Calculated properties

With r2SCAN with HSE06 band edges, we obtain for a V$_{Se}$ center in marcasite-type iron diselenide a no. of unpaired electrons for defect charge +1 of 3, a no. of unpaired electrons for defect charge 0 of 0.00, a no. of unpaired electrons for defect charge -1 of 1 and a no. of unpaired electrons for defect charge -2 of 2.

With r2SCAN with HSE06 band edges, we obtain for a V$_{O}$ center in Tm$_{3}$B$_{5}$O$_{12}$ (space group Pmna, No. 53) (site multiplicity 4, Wyckoff letter h, frac. coords 0 0.24 0.93) (remark: further charges may be stable) a no. of unpaired electrons for defect charge +2 of 0.00, a no. of unpaired electrons for defect charge 0 of 0.00 and a no. of unpaired electrons for defect charge -1 of 1.

With r2SCAN with HSE06 band edges, we obtain for a Vac$_{V}$ center in scheelite-type lutetium orthovanadate (space group I4$_{1}$/a, No. 88) (remark: further charges may be stable) a no. of unpaired electrons for defect charge +2 of 1, a no. of unpaired electrons for defect charge +1 of 0.00, a no. of unpaired electrons for defect charge 0 of 1, a no. of unpaired electrons for defect charge -1 of 0.00 and a no. of unpaired electrons for defect charge -2 of 1.

With r2SCAN with HSE06 band edges, we obtain for an Ag$_{Bi}$ center in AgBiF$_{4}$ (space group P4/mmm, No. 123) (remark: further charges may be stable) a no. of unpaired electrons for defect charge -1 of 1 and a no. of unpaired electrons for defect charge -2 of 0.00.

Calculations on a Li$_{Ca}$ center in Ca$_{2}$LaNbO$_{6}$ (space group Pc, No. 7) (at (0.23, 0.25, 0.75), Wyckoff 2a) with r2SCAN with HSE06 band edges (remark: further charges may be stable) yield a no. of unpaired electrons for defect charge +2 of 1, a no. of unpaired electrons for defect charge +1 of 0.00 and a no. of unpaired electrons for defect charge -1 of 0.00.

Calculations on a V$_{S}$ center in MoS$_{2}$ (molybdenum(IV) sulfide) (space group P6$_{3}$/mmc, No. 194) with r2SCAN+rVV10 with HSE06 band edges (remark: The perfect crystal gains by a distortion that a defect or a carrier set off in another calculation, so it is probably unstable at 0 K, and these numbers are for the undistorted form) yield a no. of unpaired electrons for defect charge 0 of 0.00 and a no. of unpaired electrons for defect charge -1 of 1.

Calculations on a Hf$_{i}$ center in Cu$_{2}$HfSe$_{3}$ (space group C2/m, No. 12) with r2SCAN with HSE06 band edges yield a no. of unpaired electrons for defect charge +4 of 0.00 and a no. of unpaired electrons for defect charge +3 of 1.

With r2SCAN with HSE06 band edges, we obtain for a V$_{Zn}$ center in CuZnGaSe$_{3}$ (space group Cm, No. 8) (remark: further charges may be stable) a no. of unpaired electrons for defect charge -1 of 1 and a no. of unpaired electrons for defect charge -2 of 0.00.

With r2SCAN+rVV10 with HSE06 band edges, we obtain for a Li$_{Cd}$ center in RbCdCl$_{3}$ (rubidium cadmium chloride) (space group Pnma, No. 62) a no. of unpaired electrons for defect charge +1 of 0.00, a no. of unpaired electrons for defect charge 0 of 1 and a no. of unpaired electrons for defect charge -1 of 0.00.

With r2SCAN with HSE06 band edges, we obtain for a N$_{O}$ center in Sr$_{2}$MgGe$_{2}$O$_{7}$ (space group P-42$_{1}$m, No. 113) (2c (0, 0.5, 0.82)) a no. of unpaired electrons for defect charge +3 of 0.00, a no. of unpaired electrons for defect charge +2 of 1, a no. of unpaired electrons for defect charge +1 of 0.00, a no. of unpaired electrons for defect charge 0 of 1 and a no. of unpaired electrons for defect charge -1 of 0.00.

With r2SCAN with HSE06 band edges, we obtain for interstitial F in NH4CsF2 (space group Pnma) a no. of unpaired electrons for defect charge +1 of 0.00, a no. of unpaired electrons for defect charge 0 of 1 and a no. of unpaired electrons for defect charge -1 of 0.00.

With r2SCAN with HSE06 band edges, we obtain for O vacancy in HfO2 (space group Pca21) (site 4a at 0.13 0.43 0.36) (remark: further charges may be stable) a no. of unpaired electrons for defect charge +2 of 0.00, a no. of unpaired electrons for defect charge +1 of 1 and a no. of unpaired electrons for defect charge 0 of 0.00.

With r2SCAN with HSE06 band edges, we obtain for a V$_{O}$ center in Sr$_{3}$Sc$_{4}$O$_{9}$ (space group R3, No. 146) (crystallographic site 9b, atomic coordinates (0.01, 0.57, 0.03)) (remark: The perfect crystal gains by a distortion that a defect or a carrier set off in another calculation, so it is probably unstable at 0 K, and these numbers are for the undistorted form) a no. of unpaired electrons for defect charge +2 of 0.00, a no. of unpaired electrons for defect charge +1 of 1, a no. of unpaired electrons for defect charge 0 of 0.00 and a no. of unpaired electrons for defect charge -1 of 1.

With r2SCAN+rVV10 with HSE06 band edges, we obtain for an I$_{Se}$ center in AgGaP$_{2}$Se$_{6}$ (space group P-31c, No. 163) a no. of unpaired electrons for defect charge +1 of 0.00, a no. of unpaired electrons for defect charge 0 of 1 and a no. of unpaired electrons for defect charge -1 of 0.00.

Calculations on a Si$_{P}$ center in chalcopyrite magnesium silicon phosphide (space group I-42d, No. 122) with r2SCAN with HSE06 band edges yield a no. of unpaired electrons for defect charge +1 of 0.00, a no. of unpaired electrons for defect charge 0 of 1 and a no. of unpaired electrons for defect charge -1 of 0.00.

Calculations on a N$_{S}$ center in SbPS$_{4}$ (antimony thiophosphate) (space group P-1, No. 2) (Wyckoff position 2i (0.45, 0.08, 0.7)) with r2SCAN+rVV10 with HSE06 band edges (remark: further charges may be stable) yield a no. of unpaired electrons for defect charge 0 of 1 and a no. of unpaired electrons for defect charge -1 of 0.00.

With r2SCAN with HSE06 band edges, we obtain for Mg on Cu's site in SrCuSeF (space group P4/nmm) a no. of unpaired electrons for defect charge +1 of 0.00, a no. of unpaired electrons for defect charge 0 of 1 and a no. of unpaired electrons for defect charge -1 of 0.00.

Calculations on a V$_{Nb}$ center in ZnZrNb$_{2}$O$_{8}$ (space group P2, No. 3) (Wyckoff position 1d (0.5, 0.89, 0.5)) with r2SCAN with HSE06 band edges (remark: further charges may be stable) yield a no. of unpaired electrons for defect charge +3 of 0.00, a no. of unpaired electrons for defect charge +2 of 1, a no. of unpaired electrons for defect charge +1 of 0.00, a no. of unpaired electrons for defect charge 0 of 1, a no. of unpaired electrons for defect charge -1 of 2 and a no. of unpaired electrons for defect charge -5 of 0.00.

Calculations on a Li$_{Ca}$ center in Ca$_{4}$NiO$_{6}$ (space group R-3c, No. 167) (at (0, 0, 0.25), Wyckoff 6a) with r2SCAN with HSE06 band edges yield a no. of unpaired electrons for defect charge +1 of 0.00, a no. of unpaired electrons for defect charge 0 of 1 and a no. of unpaired electrons for defect charge -1 of 0.00.

Calculations on a V$_{Sb}$ center in Au$_{3}$SbS$_{3}$ (space group R3c, No. 161) with r2SCAN with HSE06 band edges yield a no. of unpaired electrons for defect charge +1 of 0.00, a no. of unpaired electrons for defect charge 0 of 1, a no. of unpaired electrons for defect charge -1 of 0.00, a no. of unpaired electrons for defect charge -2 of 1 and a no. of unpaired electrons for defect charge -3 of 0.00.

Calculations on a N$_{O}$ center in Y$_{2}$Hf$_{2}$O$_{5}$Se$_{2}$ (space group I4/mmm, No. 139) (8g site at (0, 0.5, 0.1)) with r2SCAN with HSE06 band edges (remark: further charges may be stable) yield a no. of unpaired electrons for defect charge 0 of 1 and a no. of unpaired electrons for defect charge -1 of 0.00.

Calculations on a N$_{O}$ center in BaLa$_{2}$ZnO$_{5}$ (space group I4/mcm, No. 140) (Wyckoff 16l, x/a = 0.15, y/b = 0.65, z/c = 0.37) with r2SCAN with HSE06 band edges (remark: further charges may be stable) yield a no. of unpaired electrons for defect charge +3 of 2, a no. of unpaired electrons for defect charge +2 of 1, a no. of unpaired electrons for defect charge 0 of 1 and a no. of unpaired electrons for defect charge -1 of 0.00.

With r2SCAN with HSE06 band edges, we obtain for a Cr$_{Cu}$ center in chalcopyrite copper aluminium diselenide (space group I-42d, No. 122) a no. of unpaired electrons for defect charge +1 of 4 and a no. of unpaired electrons for defect charge 0 of 5.

With r2SCAN with HSE06 band edges, we obtain for a V$_{O}$ center in Li$_{2}$HfO$_{3}$ (lithium hafnate) (space group C2/c, No. 15) (8f lattice site located at 0.23, 0.42, 0.51) a no. of unpaired electrons for defect charge +2 of 0.00, a no. of unpaired electrons for defect charge +1 of 1, a no. of unpaired electrons for defect charge 0 of 0.00, a no. of unpaired electrons for defect charge -1 of 1 and a no. of unpaired electrons for defect charge -2 of 2.